Within MACE-MPA-0 (machine-learned potential), In3GaSbAs3 (R3m) is found to have a volume of the unit cell (hexagonal axes) of 713.7 Å³ and a number of atoms in the cell of 24.
Within DFT-r2SCAN, BaMn2AsP (I4mm) is found to have a volume of the unit cell of 223.2 Å³ and a number of atoms in the cell of 10.
CrMn2Pd (I-4m2) was studied in DFT-r2SCAN, where its volume of the unit cell (8 atoms) equals 118.3 Å³.
Within HSE06+D3, ZrMo2O8 (P-3m1) is found to have a volume of the unit cell (Z = 1) of 181.1 Å³.
Zn2SiO4-III was studied in DFT-r2SCAN, where its volume of the unit cell (28 atoms) equals 346.6 Å³.
Within DFT-PBEsol, V2CAs (P63/mmc) is found to have a volume of the unit cell (8 atoms) of 92.16 Å³.
Within SCAN+rVV10, Lu2TeS (P6_3/mmc) is found to have a volume of the unit cell of 178.8 Å³ and a number of formula units Z of 2.
Al2Se3 (P-3m1) was studied in PBE+D3(BJ), where its volume of the unit cell equals 106.8 Å³ and its number of formula units Z equals 1.
Within DFT-HSE06, ScSI (Pmmn) is found to have a volume of the unit cell (6 atoms) of 196.7 Å³ and a volume per atom of 32.79 Å³.
Within DFT-r2SCAN, MnPdAs (Pnma) is found to have a volume of the unit cell (Z = 4) of 192.4 Å³.
Within DFT-r2SCAN, CrCoNi2 (P4/mmm) (remark: doubtful) is found to have a volume of the unit cell of 43.62 Å³, a number of formula units Z of 1 and a volume per atom of 10.90 Å³.
Within rev-vdW-DF2, PdO2 (Pnma) is found to have a volume of the unit cell of 132.6 Å³ and a number of formula units Z of 4.
Within AM05, Cd2Mg3S2Te3 (R3m) is found to have a volume of the unit cell (hexagonal axes) of 894.3 Å³ and a number of atoms in the cell of 30.
Sr2FeGaO5 (Cmc2_1) was studied in r²SCAN+U, where its volume of the unit cell (36 atoms) equals 473.4 Å³ and its volume per atom equals 13.15 Å³.
Within MACE-MPA-0 (machine-learned potential), Ta2B (P-3m1) is found to have a volume of the unit cell of 43.77 Å³ and a number of atoms in the cell of 3.
Within r²SCAN+rVV10, Lu2ScCo3C6 (C2) is found to have a volume of the unit cell (24 atoms) of 261.8 Å³.
Within DFT-PBEsol, Fe6PdNi (P4/mmm) is found to have a volume of the unit cell (8 atoms) of 93.95 Å³ and a volume per atom of 11.74 Å³.
double perovskite Ba2CaTeO6 was studied in DFT-r2SCAN, where its volume of the unit cell equals 594.8 Å³ and its number of atoms in the cell equals 40.
Within WC, CsCl-type CoSi (Pm-3m) is found to have a volume of the unit cell (Z = 1) of 21.16 Å³.
Within DFT-r2SCAN, SnSe2 (Fdd2) is found to have a volume of the unit cell of 2587 Å³, a number of formula units Z of 24 and a volume per atom of 35.93 Å³.
Within MACE-MPA-0 (machine-learned potential), CdAc2O4 (I4/mmm) is found to have a volume of the unit cell (14 atoms) of 238.7 Å³.
WRu6Ti5 (Cmmm) was studied in DFT (LDA), where its volume of the unit cell equals 335.9 Å³, its number of formula units Z equals 2 and its volume per atom equals 14.00 Å³.
La3Ir2Al4 (C2/m) was studied in DFT-r2SCAN, where its volume of the unit cell equals 412.0 Å³ and its number of formula units Z equals 2.
Within r²SCAN+U+rVV10, NiCoScF7 (Cc) is found to have a volume of the unit cell (Z = 4) of 475.2 Å³.
KMgTlF4 (I4mm) was studied in SevenNet-l3i5 (machine-learned potential), where its volume of the unit cell (Z = 2) equals 228.8 Å³.
CdSnBr6 (R-3) was studied in DFT-r2SCAN, where its volume of the unit cell (hexagonal axes, 24 atoms) equals 721.3 Å³.
Nb3Se5 (P1) was studied in DFT-r2SCAN, where its volume of the unit cell equals 335.5 Å³ and its number of formula units Z equals 2.
CrMoN2 (P-3m1) was studied in DFT-PBE (remark: doubtful), where its volume of the unit cell (Z = 1) equals 36.57 Å³.
Within DFT-PBE, NbAs (Cc) is found to have a volume of the unit cell (Z = 4) of 141.7 Å³.
Within PET-OMat-S (machine-learned potential), NbWMo (Fmm2) is found to have a volume of the unit cell (12 atoms) of 199.9 Å³ and a volume per atom of 16.66 Å³.
LiTiMoO4 (P4_122) was studied in r²SCAN+U, where its volume of the unit cell equals 316.7 Å³ and its number of atoms in the cell equals 28.
Within DFT-PBEsol, K3NaN4I2 (Cm) is found to have a volume of the unit cell (20 atoms) of 527.2 Å³.